Ti₅C₄H in I4/m was studied in r²SCAN, where its total magnetic moment equals 0.00 μB per formula unit.

Within r2SCAN0, Hf₇TiO₁₆ in Fm3̄m is found to have a total magnetic moment of 0.00 μB per formula unit.

Na₂CuSbS₄ in I4̄ was studied in HSE, where its net magnetic moment equals 0.00 μB/formula unit.

Cu₂InGaS₄ in I4̄2m was studied in r2SCAN+rVV10, where its total spin moment per formula unit equals 0.00 μB.

Within r²SCAN, Sr2Ga7Ge in P-4m2 is found to have a total spin moment of 0.00 μB per formula unit.

Within r2SCAN+rVV10, AsS₂ in C2/m is found to have a net magnetic moment of 0.00 μB/formula unit.

Within r²SCAN, NiPt in Cmmm is found to have a net moment of 1.2 μB/formula unit.

Within HSE, MnZn₄ in Im3̄m (remark: not the ground state) is found to have a net moment m per formula unit of 0.00 μ_B.

V2F5 in C2/c was studied in r²SCAN, where its total magnetic moment equals 5.00 μB per formula unit.

Within r2SCAN+rVV10, NH₄KC₂O₄·H₂O in P1̄ is found to have a total spin moment per formula unit of 0.00 μB.

LiGaAl₂SnAs₄ in R3m was studied in r²SCAN, where its net magnetic moment equals 0.00 μB per formula unit.

Within r2SCAN+D3, GdPd in Cmcm is found to have a net moment m per formula unit of 7.4 μ_B.

Within r²SCAN, Cu₂PtSi in Pnma is found to have a magnetic moment of 0.00 μB per formula unit.

Within GGA-PBE, KClO₄ in F4̄3m is found to have a total magnetic moment of 0.00 μB/formula unit.

LiCa₂GeN₃ in C2/c was studied in r²SCAN, where its magnetic moment per formula unit equals 0.00 μB.

V2Pd8In in C2/m was studied in r²SCAN, where its magnetic moment equals 0.00 μB per formula unit.